Computed values

Task: estimate the r²SCAN result for NiAs-type barium monoxide (remark: doubtful: two programs disagree under PBEsol).
Answer: coefficient of linear expansion at 300 K averaged over the three principal axes 15.05 10⁻⁶/K
In the lab, BaO (Fm-3m) shows a linear thermal expansion coefficient of 17.8 10⁻⁶/K (mean).